DFT results

Formula; Space group; System; Method; Remark; Result
Bi₂PdHf₆; P6̄2m, no. 189; -; r2SCAN; -; "bare Drude plasma energy 3.35 eV; smallest principal value of unscreened ħω_p 1.50 eV; energy of the lowest plasmon mode 17.59 eV; −ε1/ε2 at 633 nm 0.04; solar absorptance of an opaque sample 45 %; luminous transmittance T_lum for a 10 nm thin film 24 %"
thulium oxyiodide (TmOI); P4/nmm, no. 129; Te-on-I substitution (TeI); HSE06; 4f levels left out; "(-1/0) acceptor level above the valence band 1.31 eV; (-1/0) acceptor level below the conduction band 2.96 eV"
Ta2V4CN2; C2; -; PBEsol; -; "min. optical phonon freq. at Γ (imag. as negative) 137.4 cm-1; e-ph coupling constant 0.330; conduction-electron mean free path at 300 K 5.086 nm"
Bi₄Zn₂SrBa; I4mm, no. 107; -; r2SCAN+rVV10; -; "ε2^inter(0.5 eV) 22; ε2^inter(0.75 eV) 12; ε2^inter(1 eV) 4.5; ε2^inter(1.25 eV) 3.2; ε2^inter(1.5 eV) 4.5; ε2^inter(2 eV) 9.4"
Mg3InSn2; Cmmm; -; r2SCAN; -; "average Bader volume of Mg 8.0 Å^3; average Bader volume of In 35.8 Å^3; average Bader volume of Sn 39.7 Å^3"
CrYbTeO₆; P3̄1c, no. 163; -; r2SCAN+U; -; "energy above the convex hull 0.0 meV atom⁻¹; density 6.89 g/cc; formation energy per atom including spin-orbit coupling -2.282 eV atom⁻¹"
CuNiSr₂P₂; P6̄m2, no. 187; -; PBEsol+DMFT; -; "maximum dynamically screened moment of a d shell in the paramagnetic state 0.142 μB; largest equal-time local magnetic moment of any d shell 0.954 μB; quasiparticle mass enhancement factor m*/mb 1.359"
Ge₃S₄Te₂; P3m1, no. 156; -; rVV10; -; incompressibility 38 GPa
Sc₂CaSe₄; P2/m, no. 10; -; r2SCAN+rVV10 shifted to the HSE06 gap; -; "static refractive index n(0) 2.61; high-frequency dielectric constant 6.81; 589 nm refractive index 2.91; Δn (long-wavelength limit) 0.200; refractive-index anisotropy at 589 nm 0.365; lowest photon energy with direct absorption coefficient α_dir ≥ 1 μm⁻¹ 2.64 eV"
FePS; P2/m; -; r2SCAN; -; "lightness in the CIE L*a*b* color space 74; a* coordinate in CIELAB color space 1; CIELAB b* -3; chroma (C*ab) 3"
TaInBiO₆; P4₂nm, no. 102; -; r2SCAN; -; Fermi-level density of states 0.19 per eV per atom
Ca6InN5; P63/mcm; -; HSE06; -; calculated band-gap energy 1.52 eV
Cr₃Ag₂SbS₈; R3̄m, no. 166; -; HSE06; -; calculated band-gap energy 0.39 eV
Pt₄CaB; P6/mmm, no. 191; -; r2SCAN; -; ρλ product along the least favorable axis 16.9 ×10⁻¹⁶ Ω m²
Al₂AuNi₃; P4/mmm, no. 123; -; r2SCAN; -; calculated Eg (with SOC) 0.00 eV
AlZn₂AgBa₂; Ibam, no. 72; -; r2SCAN; -; "ε2^inter(0.5 eV) 57; ε2^inter(0.75 eV) 43; ε2^inter(1 eV) 31; ε2^inter(1.25 eV) 27; ε2^inter(1.5 eV) 22; ε2^inter(2 eV) 16"
GaCu₅Pd₆; Cmmm, no. 65; -; r2SCAN; -; "palladium 4d occupation number per atom 9.4; EF-referenced center of mass of the occupied Pd 4d partial DOS -2.90 eV; copper 3d occupation number per atom 9.8; EF-referenced center of mass of the occupied Cu 3d partial DOS -2.14 eV; gallium 4s occupation number per atom 1.2; EF-referenced center of mass of the occupied Ga 4s partial DOS -7.16 eV"
LaCrSbO6; Cc; -; r2SCAN+U; -; "energy above the convex hull 22 meV atom⁻¹; density 5.65 g/cc; formation energy per atom including spin-orbit coupling -2.463 eV atom⁻¹"
HfSi₅N₈; I4̄, no. 82; -; SCAN+rVV10; -; calculated Eg^dir 4.019 eV
Ga₃CuNi₄; P4/mmm, no. 123; -; r2SCAN; -; volume per atom 11.6 Å^3/atom
tricadmium silicate (Cd₃SiO₅); P4/nmm, no. 129; Si-site vacancy (VSi); r2SCAN with HSE06 band edges; further charges may be stable; "(0/+1) donor level above the valence band 1.69 eV; (0/+1) donor level below the conduction band 0.82 eV; (-2/0) transition level above the valence band 2.33 eV; (-2/0) transition level below the conduction band 0.19 eV"
InCu₂BSe₄; I4̄, no. 82; In-site vacancy (VIn), in the growth that favours it most; r2SCAN with HSE06 band edges; -; "defect formation energy of the +1 charge state for EF at the valence band edge 1.92 eV; defect formation energy of the -3 charge state for EF at the valence band edge 3.76 eV"
SnI2O6F2; P21; at 300 K; r2SCAN+rVV10; -; "lattice contribution to the thermal conductivity parallel to a 3.9 W m⁻¹ K⁻¹; phonon thermal conductivity along b 1.2 W m⁻¹ K⁻¹; κph ∥ c 3.4 W m⁻¹ K⁻¹"
Pt₅Fe₄V; P4/mmm, no. 123; -; PBEsol; -; "elastic stiffness c13 171.3 GPa; elastic stiffness c33 362.2 GPa; elastic stiffness c44 138.2 GPa; highest spin magnetic moment among all atomic sites 2.898 μB; Poisson's ratio νH in the Hill approximation 0.287; polycrystalline P-wave velocity 5.050 km/s"